DFT results

## rhombohedral YMn₁₂C₆ (R3̄m, no. 166)
r²SCAN results
computed E_g: 0.0 eV